A (110)-oriented surface of InCuSiS4 (I-4, No. 82) was studied in r2SCAN+rVV10, where its adsorption energy of undissociated H2 with the run's XC functional equals -0.11 eV. Within DFT-r2SCAN, MgCa14Ba (Amm2, No. 38) is found to have a cohesive energy per atom of 2.04 eV atom⁻¹ and a theoretical density of 1.75 g/cm³. AuRu4Ti5 (P4/mmm, No. 123) was studied in DFT-r2SCAN, where its volume equals 15 Å³ per atom. Within DFT-r2SCAN, Cu2La (I4_1/amd, No. 141) is found to have a ρλ product along the least favorable axis of 16.1 ×10⁻¹⁶ Ω m².